* triclinic VSeSN3Cl2 (space group P-1, No. 2): r2SCAN+rVV10 unit-cell volume (16 atoms) 295.4 Å³
* orthorhombic W3Y2Si4 (space group Pnma, No. 62): r²SCAN unit cell volume 600.8 Å³, number of atoms in the cell 36